Computed values

| Compound | Space group | Method | Result |
|---|---|---|---|
| tetragonal Ca2PtSi2 | P4/mbm, #127 | DFT-r2SCAN | mean Bader atomic volume of calcium 13.5 Å3; mean Bader atomic volume of platinum 29.2 Å3; mean Bader atomic volume of silicon 21.3 Å3 |
| SmCo2B2 | I4/mmm | DFT-r2SCAN | mean Bader atomic volume of samarium 16.9 Å3; mean Bader atomic volume of cobalt 11.2 Å3; mean Bader atomic volume of boron 10.9 Å3 |
| cubic VCr | Pm-3m, #221 | DFT-r2SCAN | mean Bader atomic volume of vanadium 11.5 Å3; mean Bader atomic volume of chromium 14.0 Å3 |
| Ba6RhPd | C2/m | r2SCAN+rVV10 | mean Bader atomic volume of barium 49.6 Å3; mean Bader atomic volume of rhodium 42.9 Å3; mean Bader atomic volume of palladium 44.0 Å3 |
| BaHf15O31 | P1 | DFT-r2SCAN | mean Bader atomic volume of barium 21.9 Å3; mean Bader atomic volume of hafnium 10.0 Å3; mean Bader atomic volume of oxygen 12.7 Å3 |
| CoGaAsO | P4/nmm | DFT-r2SCAN | mean Bader atomic volume of cobalt 12.2 Å3; mean Bader atomic volume of gallium 14.4 Å3; mean Bader atomic volume of arsenic 23.4 Å3; mean Bader atomic volume of oxygen 12.5 Å3 |
| orthorhombic Pb2HgF6 | Immm, #71 | DFT-r2SCAN | mean Bader atomic volume of lead 20.7 Å3; mean Bader atomic volume of mercury 17.9 Å3; mean Bader atomic volume of fluorine 14.2 Å3 |
| YNiRuP2 | I-4m2 | DFT-r2SCAN | mean Bader atomic volume of yttrium 14.0 Å3; mean Bader atomic volume of nickel 11.5 Å3; mean Bader atomic volume of ruthenium 16.1 Å3; mean Bader atomic volume of phosphorus 16.1 Å3 |
| rhombohedral CaY2SnO6 | R3, #146 | DFT-r2SCAN | mean Bader atomic volume of calcium 11.7 Å3; mean Bader atomic volume of yttrium 12.9 Å3; mean Bader atomic volume of tin 10.4 Å3; mean Bader atomic volume of oxygen 15.1 Å3 |
| rhombohedral RBBF (RbBe2(BO3)F2) | R-3c, #167 | DFT-r2SCAN | mean Bader atomic volume of rubidium 26.3 Å3; mean Bader atomic volume of beryllium 1.3 Å3; mean Bader atomic volume of boron 1.7 Å3; mean Bader atomic volume of oxygen 15.3 Å3; mean Bader atomic volume of fluorine 17.1 Å3 |
| monoclinic SrMnN2 | P21/c, #14 | DFT-r2SCAN | mean Bader atomic volume of strontium 17.4 Å3; mean Bader atomic volume of manganese 9.4 Å3; mean Bader atomic volume of nitrogen 15.5 Å3 |
| orthorhombic Sc2Pd3Cu3 | Pmmm, #47 | DFT-r2SCAN | mean Bader atomic volume of scandium 9.9 Å3; mean Bader atomic volume of palladium 18.7 Å3; mean Bader atomic volume of copper 14.3 Å3 |
| tetragonal SrRuIrP2 | I-4m2, #119 | DFT-r2SCAN | mean Bader atomic volume of strontium 18.7 Å3; mean Bader atomic volume of ruthenium 16.7 Å3; mean Bader atomic volume of iridium 19.6 Å3; mean Bader atomic volume of phosphorus 19.2 Å3 |
| hexagonal SrMg3Au2 | P6/mmm, #191 | DFT-r2SCAN | mean Bader atomic volume of strontium 20.7 Å3; mean Bader atomic volume of magnesium 9.9 Å3; mean Bader atomic volume of gold 44.3 Å3 |
| trigonal KHgInCl6 | P-31c, #163 | r2SCAN+rVV10 | mean Bader atomic volume of potassium 21.6 Å3; mean Bader atomic volume of mercury 19.8 Å3; mean Bader atomic volume of indium 13.6 Å3; mean Bader atomic volume of chlorine 33.1 Å3 |
| hexagonal LaMgGa | P-62m, #189 | DFT-r2SCAN | mean Bader atomic volume of lanthanum 26.0 Å3; mean Bader atomic volume of magnesium 9.9 Å3; mean Bader atomic volume of gallium 40.9 Å3 |